Simulation summary

monoclinic BaSr₇Mn₄Ge₈O₄S₂₄ in Cm by r²SCAN => total spin moment 0.00 μB per formula unit
trigonal cesium hexafluoroantimonate (CsSbF₆) in P3m1 by PBE0 => net magnetic moment 0.00 μB per formula unit
rhombohedral Sr₆CaMg₄O₅N₄ in R3̄m by r²SCAN => net moment 0.00 μB per formula unit
tetragonal Cs₃MnBr₅ in I4/mcm by TPSS => magnetic moment 5.00 μB per formula unit
orthorhombic CsKSe in Pnma by GGA-PBE => net moment 0.00 μB per formula unit
orthorhombic MgBeTe₂ in Pna2₁ by r2SCAN+rVV10 => net magnetic moment per formula unit 0.00 μB
CaCe2O4 in Fd-3m by GGA-PBEsol (remark: another spin order may be lower) => magnetic moment 2.00 μB per formula unit
tetragonal NaCu₂PSe₄ in I4̄2m by r²SCAN => net moment 0.00 μB/formula unit
monoclinic Sr₂Nb₂O₅ in P2₁ by r²SCAN => net magnetic moment per formula unit 0.00 μB
monoclinic BaVI₄ in P2/m by HSE06+D3(BJ) (remark: another spin order may be lower) => magnetic moment per formula unit 3.0 μB
Fe9Pt2Ni in P4/mmm by GGA-PBE (remark: another spin order may be lower) => total spin moment 26.04 μB per formula unit
Cd4TeSe3 in I-42m by r²SCAN => total spin moment 0.00 μB/formula unit
MnPdGe in Ima2 by r²SCAN => magnetic moment per formula unit 3.76 μB
trigonal Ca₂ZrVS₆ in P3̄m1 by GGA-PBE (remark: another spin order may be lower) => net magnetic moment 0.66 μB/formula unit
monoclinic InThMo₂N₅ in P2₁/m by r2SCAN+rVV10 => net magnetic moment 0.00 μB/formula unit
trigonal CsAu₃S₂ in P3̄m1 by r2SCAN+rVV10 => total spin moment per formula unit 0.00 μB